cubic ordered Hg<sub>0.25</sub>Cd<sub>0.75</sub>Se in P-43m, cubic / r²SCAN+rVV10 / vibrational entropy (50 K) 20.2 J/(mol K) / vibrational entropy (100 K) 41.6 J/(mol K) / vibrational entropy (200 K) 71.2 J/(mol K) / vibrational entropy (298 K) 90.2 J/(mol K) / vibrational entropy (600 K) 124.4 J/(mol K) / vibrational entropy (1000 K) 149.8 J/(mol K)
Ag4Se in I4/m / r2SCAN / energy above hull 77 meV/atom / cohesive energy 2.80 eV/atom / states at Fermi level 0.13 per eV per atom / unenhanced Sommerfeld coefficient 1.55 mJ/(mol K²) / density 9.25 g/cm³
Pd4Al in P213 / r2SCAN / energy above hull 18 meV/atom / cohesive energy 4.52 eV/atom / states at Fermi level 0.40 per eV per atom / unenhanced Sommerfeld coefficient 4.75 mJ/(mol K²) / density 10.22 g/cm³
NbTe2 in Fmm2 / r²SCAN+rVV10 / energy above hull 11 meV/atom / cohesive energy 4.46 eV/atom / states at Fermi level 0.38 per eV per atom / unenhanced Sommerfeld coefficient 2.73 mJ/(mol K²) / density 6.86 g/cm³ / formation energy with spin-orbit coupling -0.532 eV/atom; vs measured: NbTe2 (C2/m): Sommerfeld coefficient 3 mJ/(mol K²); NbTe2 (hexagonal): density 7.6 g/cm³ (298 K)
orthorhombic Ni<sub>3</sub>Sb in Pmmn, orthorhombic / r²SCAN, quasi-harmonic to first order, at constant pressure, with the electrons' part, if any / heat capacity at constant pressure at 300 K by r2SCAN 99.6 J/(mol K)
hexagonal Mn<sub>4</sub>GaSiC<sub>2</sub> in P-6m2, hexagonal / r2SCAN / energy above hull 82 meV/atom / cohesive energy 4.59 eV/atom / states at Fermi level 0.44 per eV per atom / unenhanced Sommerfeld coefficient 8.32 mJ/(mol K²) / density 6.54 g/cm³
HfNbFeSi2 in C2/m / r2SCAN / energy above hull 60 meV/atom / cohesive energy 6.01 eV/atom / states at Fermi level 0.59 per eV per atom / unenhanced Sommerfeld coefficient 7.00 mJ/(mol K²) / density 8.52 g/cm³ / formation energy with spin-orbit coupling -0.651 eV/atom
orthorhombic SrCa<sub>7</sub>Mg<sub>5</sub> in Imm2, orthorhombic / r2SCAN / energy above hull 51 meV/atom / cohesive energy 1.94 eV/atom / states at Fermi level 0.83 per eV per atom / unenhanced Sommerfeld coefficient 25.5 mJ/(mol K²) / density 1.77 g/cm³
Zr3IrAu2Zn3 in P-62m / r2SCAN / energy above hull 78 meV/atom / cohesive energy 4.49 eV/atom / states at Fermi level 0.51 per eV per atom / unenhanced Sommerfeld coefficient 10.80 mJ/(mol K²) / density 11.1 g/cm³ / formation energy with spin-orbit coupling -0.571 eV/atom
hexagonal La<sub>5</sub>Sn<sub>3</sub>S in P6<sub>3</sub>/mcm, hexagonal / r2SCAN / energy above hull 0.0 meV/atom / cohesive energy 4.88 eV/atom / states at Fermi level 0.49 per eV per atom / unenhanced Sommerfeld coefficient 10.35 mJ/(mol K²) / density 6.33 g/cm³ / formation energy with spin-orbit coupling -1.288 eV/atom
amorphous La<sub>29</sub>Al<sub>5.9</sub>Zr<sub>2.3</sub>Hf<sub>2</sub>O<sub>60.9</sub> / r²SCAN+rVV10 (remark: a learned potential made the glass) / vibrational entropy at 300 K 2.92 k_B per atom / zero-point energy 56.2 meV/atom
Au<sub>5</sub>Sn with 10 of 20 Au atoms replaced by Cu and 2 of 4 Sn atoms by Zn / r2SCAN / volume change on forming from the elements -2.99 % / heat of formation -0.0639 eV/atom / energy above competing phases 0.037 eV/atom
ScYN2 in Pmmm / PET-OMAD-S (machine-learned potential) / lowest optical phonon at the zone centre (negative if imaginary) 121.3 cm⁻¹ / mean linear thermal expansion coefficient at 300 K 9.489 10⁻⁶/K / mean Grüneisen parameter at 300 K 1.963 / heat capacity at constant pressure at 300 K 81.52 J/(mol K) / entropy at 298.15 K 77.08 J/(mol K)
triclinic Ir<sub>4</sub>Ge<sub>3</sub>As<sub>2</sub>Se<sub>3</sub> in P1, triclinic, temperature: 300 / self-consistent phonons (a learned potential corrected by r²SCAN+rVV10, on DFT's structure as the potential relaxed it when warm) / vibrational free energy at 300 K by SCPH in a potential corrected to r2SCAN -8.0 meV per atom / vibrational entropy at 300 K by SCPH in a potential corrected to r2SCAN 353 J/(mol K) / temperature from which it is stable by SCPH in a potential corrected to r2SCAN 0.0 K / anharmonicity σ, without zero-point motion, at 300 K by SCPH in a potential corrected to r2SCAN 0.14
amorphous SiC<sub>0.754</sub> (2.589 g/cc) / r²SCAN+rVV10 (remark: a learned potential made the glass) / vibrational entropy at 300 K 1.47 k_B per atom / zero-point energy 91.4 meV/atom
TaIrPtNi in I-4m2 / PBEsol+DMFT / electronic heat capacity coefficient γ 8.496 mJ/(mol K²)